Simulation summary

F-43m AlAs(110) on F-43m BeTe(110) by r²SCAN+rVV10 with dielectric-dependent hybrid r²SCAN band edges (remark: this method missed its lab check) => conduction offset (film less substrate) -0.72 eV
F-43m CdS(110) on F-43m BeTe(110) by r²SCAN+rVV10 with HSE06 band edges (remark: this method missed its lab check) => conduction offset (film less substrate) -1.64 eV
Fm-3m YN(100) on P-4m2 AlInP2(001) [zincblende (100)] by r²SCAN+rVV10 with HSE06 band edges => conduction offset (film less substrate) -1.76 eV
cubic InP(100) on top of cubic InAs(100), fit 4 by r²SCAN+rVV10 (remark: this method missed its lab check) => conduction offset (film less substrate) 0.71 eV; vs measured: the interface of InP with InAs: conduction band offset 0.5 eV (InP's edge is the higher)